First-principles data

* PdNi3Zr2HfAs4 [#6]: r2SCAN plasma frequency 1.01 eV, rms Fermi velocity 2.36 ×10⁵ m/s, resistivity times mean free path 122 ×10⁻¹⁶ Ω m², lowest plasma frequency 0.80 eV, highest plasma frequency 1.19 eV, resistivity times mean free path along best axis 89.5 ×10⁻¹⁶ Ω m²
* Al3WY3Ge2 [#189]: r2SCAN plasma frequency 1.88 eV, rms Fermi velocity 2.87 ×10⁵ m/s, resistivity times mean free path 41.6 ×10⁻¹⁶ Ω m², lowest plasma frequency 1.51 eV, highest plasma frequency 2.47 eV, resistivity times mean free path along best axis 23.6 ×10⁻¹⁶ Ω m²